First-principles data

[HSE06 hybrid DFT] NaLi3N4H8 [I-4, #82]: theoretical direct band gap = 4.32 eV, theoretical fundamental gap including spin–orbit effects = 4.17 eV
[HSE06 hybrid DFT] Ge5Te4Se [I4/mmm, #139]: theoretical direct band gap = 0.36 eV, theoretical fundamental gap including spin–orbit effects = 0.21 eV, theoretical lowest direct energy gap with spin–orbit effects = 0.21 eV
[HSE06, corrected for spin-orbit coupling] TeI4 [I41/amd]: theoretical direct band gap = 2.30 eV
[HSE06 hybrid DFT] NaKAs2O6 [C2/c, #15]: theoretical direct band gap = 5.04 eV, theoretical fundamental gap including spin–orbit effects = 4.97 eV
[HSE06 hybrid DFT] BiP5O14 [Pnma, #62]: theoretical direct band gap = 7.08 eV, theoretical fundamental gap including spin–orbit effects = 5.86 eV, theoretical lowest direct energy gap with spin–orbit effects = 5.87 eV
[HSE06 hybrid DFT] FeMnSi2O6 [C2/c, #15]: theoretical direct band gap = 3.80 eV
[HSE06 hybrid DFT] HfMgGd3KO8 [P-42_1m, #113]: theoretical direct band gap = 5.06 eV
[GW (G₀W₀@r2SCAN)] Na4CdP2 [R-3m]: theoretical direct band gap = 2.12 eV, quasiparticle renormalization factor Z at the VBM = 0.73, quasiparticle renormalization factor Z at the CBM = 0.78, theoretical fundamental gap including spin–orbit effects = 1.94 eV, theoretical lowest direct energy gap with spin–orbit effects = 2.10 eV